Computed values

KTa14Nb8Bi4 (space group P4/mmm); r2SCAN meta-GGA; total spin moment 0.00 μB per formula unit
SrCaHfRuO₆ (space group I4̄, No. 82); PBE+rVV10L (remark: another spin order may be lower); total magnetization 2.0 μB per formula unit
MgCu2VTe4 (space group I-42m); r2SCAN+rVV10 (remark: another spin order may be lower); total magnetic moment per formula unit 1.00 μB
FeZn (space group Pm3̄m, No. 221); WC+SOC (remark: another spin order may be lower); magnetic moment 2.21 μB per formula unit
Ca₂Ti₃O₈ (space group C2/m, No. 12); r2SCAN meta-GGA; total spin moment 0.00 μB/formula unit
Ta₂CrB₂ (space group P4/mbm, No. 127); r2SCAN+rVV10; net magnetic moment 0.00 μB/formula unit
Ti₂Os₄SnGe (space group P4/mmm, No. 123); r2SCAN meta-GGA; net magnetic moment 0.00 μB per formula unit
CsRb3Fe2O5 (space group C2/c); r2SCAN meta-GGA; net magnetic moment 0.00 μB per formula unit
RhCo₂ (space group P3̄m1, No. 164); DFT (PBEsol); net magnetic moment 3.94 μB/formula unit
strontium bromoiodide (space group P2₁/c, No. 14); r2SCAN+rVV10; magnetic moment 0.00 μB/formula unit
Ru₆CuIr₂Co₆ (space group Cm, No. 8); r2SCAN meta-GGA (remark: not the ground state); magnetic moment 13.22 μB per formula unit
BaCuB2O5 (space group C2); r2SCAN meta-GGA; magnetic moment per formula unit 1.00 μB
TaNb₅HgBi (space group Cmcm, No. 63); r2SCAN meta-GGA; total magnetic moment per formula unit 0.00 μB
chalcopyrite magnesium silicon nitride; r2SCAN+rVV10; total magnetic moment 0.00 μB per formula unit
Fe₃Zn (space group Pm3̄m, No. 221); r2SCAN meta-GGA; net moment 7.79 μB/formula unit
ScNbN₂ (space group P6₃/mmc, No. 194); r2SCANh; total magnetic moment 0.00 μB per formula unit
Ag₂SnTe₃ (space group Imm2, No. 44); r2SCAN+rVV10; total magnetization 0.00 μB per formula unit
SiAsH (space group P3m1); DFT (PBEsol); total magnetic moment per formula unit 0.00 μB
RbK₂Ba₂Bi₃ (space group I4̄2m, No. 121); r2SCAN+rVV10; magnetic moment per formula unit 0.00 μB
VMn₂O₆ (space group Cmce, No. 64); PBE+U (remark: another spin order may be lower); magnetic moment per formula unit 7.00 μB
Cr₂IrAu₅ (space group I4/mmm, No. 139); r2SCAN meta-GGA (remark: another spin order may be lower); magnetic moment 8.14 μB per formula unit
orthorhombic silver aluminium oxide; r2SCAN+rVV10; total magnetic moment 0.00 μB/formula unit
EuNi₅InAs₂ (space group P4/mmm, No. 123); r2SCAN meta-GGA; net moment per formula unit 0.00 μB
NbRh₁₁ (space group P6̄2m, No. 189); DFT (PBE); total magnetic moment 0.00 μB per formula unit